{"formula": "monoclinic IrNiO4 (001)", "sg": "P2/c, monoclinic", "case": "film thickness 7.5 Å", "xc": "PBEsol+DMFT", "electronic heat capacity coefficient γ [mJ/(mol K²)]": 27.066}
{"formula": "orthorhombic Ag5ZnAl", "sg": "Cmcm, orthorhombic", "xc": "r2SCAN", "energy above hull [meV/atom]": 66, "cohesive energy [eV/atom]": 2.77, "states at Fermi level [per eV per atom]": 0.28, "unenhanced Sommerfeld coefficient [mJ/(mol K²)]": 4.62, "density [g/cm³]": 8.74}
{"formula": "melt-quenched amorphous Y27Al4.2Zr3.9Hf3.5O61.5", "xc": "r2SCAN+rVV10", "remark": "a learned potential made the glass", "vibrational entropy at 300 K [k_B per atom]": 2.45, "zero-point energy [meV/atom]": 63.8}
{"formula": "melt-quenched amorphous SiN0.389 (density 2.377 g/cm³)", "xc": "r2SCAN+rVV10", "remark": "a learned potential made the glass", "vibrational entropy at 300 K [k_B per atom]": 1.90, "zero-point energy [meV/atom]": 80.4}
{"formula": "rhombohedral RbTmO2", "sg": "R-3m, rhombohedral", "xc": "r2SCAN", "isochoric heat capacity (50 K) [J/(mol K)]": 23.2, "isochoric heat capacity (100 K) [J/(mol K)]": 47.2, "isochoric heat capacity (200 K) [J/(mol K)]": 75.2, "isochoric heat capacity (298 K) [J/(mol K)]": 86.4, "isochoric heat capacity (600 K) [J/(mol K)]": 96.0, "isochoric heat capacity (1000 K) [J/(mol K)]": 98.4}
{"formula": "HfZrMoTe6", "sg": "P3m1", "xc": "PBEsol+DMFT", "electronic heat capacity coefficient γ [mJ/(mol K²)]": 8.874}
{"formula": "melt-quenched amorphous Si24.8Ba12.8O62.4", "xc": "r2SCAN+rVV10", "remark": "a learned potential made the glass", "vibrational entropy at 300 K [k_B per atom]": 2.31, "zero-point energy [meV/atom]": 87.4}
{"formula": "orthorhombic Sr3IrGa", "sg": "Pmmn, orthorhombic", "xc": "r2SCAN", "energy above hull [meV/atom]": 110, "cohesive energy [eV/atom]": 3.37, "states at Fermi level [per eV per atom]": 0.61, "unenhanced Sommerfeld coefficient [mJ/(mol K²)]": 7.15, "density [g/cm³]": 5.51, "formation energy with spin-orbit coupling [eV/atom]": -0.285}